Within r²SCAN, TaVPt$_2$ (P4/mmm) is found to have a theoretical band-gap energy of 0.00 eV.
YAgSe$_2$ (P3m1) was studied in r2SCAN+rVV10, where its shear modulus equals 11.2 GPa, its Young modulus equals 31.5 GPa, its ν equals 0.41, its volumetric mass density equals 5.67 g/cm3, its bulk modulus under hydrostatic loading equals 60.2 GPa and its universal elastic anisotropy (A$_U$) equals 6.5. When YAgSe2 (orthorhombic, AgErSe2 type, P212121) is measured, the density is 5.79 g/cm³ (X-ray density).
Within r2SCAN with HSE06 band edges, $\mathrm{N_{i}}$ in Li$_8$N$_2$Te (I4$_1$md) (in the growth that favours it most) is found to have a ΔE$_f$(q = +2) with the Fermi energy at the VBM of 0.28 eV, a ΔE$_f$(q = 0) with the Fermi energy at the VBM of 2.03 eV, a ΔE$_f$(q = -1) with the Fermi energy at the VBM of 4.32 eV and a ΔE$_f$(q = -2) with the Fermi energy at the VBM of 7.21 eV.
MnNbO$_4$ (C2/m) (at 300 K) was studied in r2SCAN+U, where its median v$_g$ of heat-carrying phonons along the direction of lowest κ equals 2.0 km/s and its median relaxation time of heat-carrying phonons along the lowest-κ direction equals 10 ps.
Within r²SCAN, Mo$_{10}$B$_4$AsP (I422) is found to have a volumetric mass density of 9.139 g/cm3, a mean NN distance of 2.282 Å, a unit cell dimension a of 6.014 Å, a cell length c of 11.14 Å, an average distance between P and its 10 nearest neighbours of 2.590 Å and an average distance between As and its 10 nearest neighbours of 2.633 Å.
Ce$_3$CdAlS$_7$ (P6$_3$) (at 600 K) was studied in r²SCAN, where its intragranular κ$_{lat}$ along the a axis (grain size 100 nm) equals 0.64 W m-1 K-1, its κ$_L$ along b in a single 100 nm grain equals 0.64 W m-1 K-1 and its intragranular κ$_{lat}$ along the c axis (grain size 100 nm) equals 0.82 W m-1 K-1.
C$_{11}$H$_8$Br$_3$O$_7$Re (P$\bar{1}$) was studied in r2SCAN+rVV10, where its O 2p electron count per atom (filled states) equals 4.6, its mean energy of the filled oxygen 2p states measured from the valence band edge equals -5.30 eV, its Br 4p electron count per atom (filled states) equals 5.0 and its mean energy of the filled bromine 4p states measured from the valence band edge equals -2.85 eV.
ordered Co$_3$Ge$_{0.5}$Si$_{0.5}$ (P4/mmm) was studied in r²SCAN, where its interband part of Im ε(ω) at a photon energy of 3 eV equals 13 and its interband part of Im ε(ω) at a photon energy of 5 eV equals 7.1.